When lonsdaleite germanium is calculated with PET-OMAD-S (machine-learned potential), the conventional cell volume (4 atoms) is 91.07 Å³.

When ordered Ta5Si0.5Ge0.5 (C2/m) is calculated with r2SCAN, the conventional cell volume (24 atoms) is 416.1 Å³ and the volume per atom is 17.34 Å³.

We ran r2SCAN on Zr2NiSiP (P6_3/mmc) and found that its conventional cell volume is 166.0 Å³, its number of atoms in the cell is 10 and its volume per atom is 16.60 Å³.

When CoCr2Se4 (C2/m) is calculated with r2SCAN, the conventional cell volume is 265.9 Å³, the number of formula units Z is 2 and the volume per atom is 18.99 Å³.

We ran PBEsol on KFeZr2O6 (Amm2) (remark: not the ground state) and found that its conventional cell volume is 279.1 Å³, its number of formula units Z is 2 and its volume per atom is 13.96 Å³.

We ran r2SCAN on barium tetraborate (BaB4O7) (R32) and found that its conventional cell volume (hexagonal axes) is 417.6 Å³ and its number of atoms in the cell is 36.

We ran r²SCAN+rVV10 on RbPaF6 (Cmme) and found that its conventional cell volume (32 atoms) is 590.1 Å³.

When UO2 (Fm-3m) is calculated with HSE06, the conventional cell volume (12 atoms) is 162.6 Å³.